Calculated properties

## NpSm3N4 (P2/c, No. 13)
r2SCAN results
5d-projected local density of states at the Fermi level per eV per samarium atom: 0.35
6d-projected local density of states at the Fermi level per eV per neptunium atom: 0.16
5f-projected local density of states at the Fermi level per eV per neptunium atom: 0.78
2p-projected local density of states at the Fermi level per eV per nitrogen atom: 0.048

## Mn2BiSrO6 (Cm, No. 8)
r2SCAN+U results
4d-projected local density of states at the Fermi level per eV per strontium atom: 0.003
6s-projected local density of states at the Fermi level per eV per bismuth atom: 0.004
6p-projected local density of states at the Fermi level per eV per bismuth atom: 0.005
3d-projected local density of states at the Fermi level per eV per manganese atom: 0.30
2p-projected local density of states at the Fermi level per eV per oxygen atom: 0.070

## ZnCuBaGe2 (I-4m2, No. 119)
r2SCAN results
5d-projected local density of states at the Fermi level per eV per barium atom: 0.37
3d-projected local density of states at the Fermi level per eV per copper atom: 0.14
3d-projected local density of states at the Fermi level per eV per zinc atom: 0.014
4s-projected local density of states at the Fermi level per eV per germanium atom: 0.023
4p-projected local density of states at the Fermi level per eV per germanium atom: 0.41

## MgIrIn2 (Cmcm)
r2SCAN results
5d-projected local density of states at the Fermi level per eV per iridium atom: 0.39
5s-projected local density of states at the Fermi level per eV per indium atom: 0.046
5p-projected local density of states at the Fermi level per eV per indium atom: 0.35

## Y8C3NS4 (R-3m, No. 166)
r2SCAN results
4d-projected local density of states at the Fermi level per eV per yttrium atom: 0.23
2p-projected local density of states at the Fermi level per eV per carbon atom: 0.052
2p-projected local density of states at the Fermi level per eV per nitrogen atom: 0.024
3p-projected local density of states at the Fermi level per eV per sulfur atom: 0.030

## PtCa3 (Pnma, No. 62)
r2SCAN results
3d-projected local density of states at the Fermi level per eV per calcium atom: 0.43
5d-projected local density of states at the Fermi level per eV per platinum atom: 0.10

## Ga6AgCu6 (Immm, No. 71)
r2SCAN results
3d-projected local density of states at the Fermi level per eV per copper atom: 0.086
4d-projected local density of states at the Fermi level per eV per silver atom: 0.076
4s-projected local density of states at the Fermi level per eV per gallium atom: 0.081
4p-projected local density of states at the Fermi level per eV per gallium atom: 0.34

## Pt7CuGe2 (I4/mmm)
r2SCAN results
5d-projected local density of states at the Fermi level per eV per platinum atom: 0.56
3d-projected local density of states at the Fermi level per eV per copper atom: 0.22
4s-projected local density of states at the Fermi level per eV per germanium atom: 0.066
4p-projected local density of states at the Fermi level per eV per germanium atom: 0.25